Compound & Space group & System & Theory & Remark & Mean lengths of the given structures bonds (Pt–Sb) [Å] & Mean lengths of the given structures bonds (Cu–Sb) [Å] \\
\hline
SrPt1.5Cu0.5Sb2 & P4/nmm, tetragonal & random solid solution & DFT (r2SCAN) & The cell didn't keep the structure that is given, since the atoms of one kind of site moved 0.30 Å together, so its values are those of a distorted form & 2.70 & 2.68 \\